Simulation summary

RbZn2P3O10 (space group #15) by r2SCAN shifted to the HSE06 gap → onset of direct absorption at 1 per μm 7.03 eV, theoretical onset above band gap 0.72 eV, onset of direct absorption at 10 per μm 8.02 eV, direct absorption at 589 nm 0.00 per μm, efficiency of an ideal solar cell 0.5 μm thick by direct absorption 0.0 %
Ca3N2 (calcium nitride) (space group #60) by r2SCAN → mean Bader charge (Ca) 1.37 e, mean Bader charge (N) -2.06 e
sodium iridium telluride (NaIrTe2) (space group #194), +1.5% biaxial strain in the (0001) plane, other dimensions held by HSE06 → theoretical smallest direct gap 1.160 eV, energy relative to the unstrained cell 5.773 meV/atom, mean in-plane stress, positive in tension 2.308 GPa
KCu2PdBr8 (space group P-1) by r2SCAN+U+rVV10 → field gradient Vzz (K) -1.69 ×10²¹ V/m², field gradient's asymmetry (K) 0.80, quadrupole coupling size (K) 2.47 MHz, highest NQR line (K) 1.36 MHz, field gradient Vzz (Cu) 6.67 ×10²¹ V/m², field gradient's asymmetry (Cu) 0.91